DFT results

crystal  space group  theory  result
Ba12Pd6Ag  Im-3, No. 204  r2SCAN  average Bader volume of Ba 37.9 Å3; average Bader volume of Pd 37.2 Å3; average Bader volume of Ag 63.9 Å3
RbHg2BSe4  I222  r2SCAN+rVV10  average Bader volume of Rb 27.0 Å3; average Bader volume of Hg 26.6 Å3; average Bader volume of B 6.8 Å3; average Bader volume of Se 31.3 Å3